Computed values

[PBEsol+DMFT] Co₂TiGe (Fm3̄m, cubic) (remark: doubtful: differences from other cells or methods may come from unequal k-meshes, smearings or other settings): γ = 24.060 mJ/(mol K²)
[PBEsol+DMFT] RhIrLa (Imma, orthorhombic): γ = 3.264 mJ/(mol K²)
[PBEsol+DMFT] Rh₃Cr (Pm3̄m, cubic), -2% biaxial strain parallel to (001): γ = 27.144 mJ/(mol K²)
[PBEsol+DMFT] MoTe₂F (R3̄m, rhombohedral), using the CrTe₂F cell parameters: γ = 16.744 mJ/(mol K²)
[PBEsol+DMFT] NbV4Mn5 (P4/mmm), (110) surface, 6.1 Å film: γ = 77.52 mJ/(mol K²)
[PBEsol+DMFT] V₂YGe₂ (I4/mmm, tetragonal): γ = 6.515 mJ/(mol K²)
[PBEsol+DMFT] NiMn₇ (Pmmm, orthorhombic): γ = 47.376 mJ/(mol K²)
[PBEsol+DMFT] Ti₂LuYO₆ (P3̄m1, trigonal): γ = 39.81 mJ/(mol K²)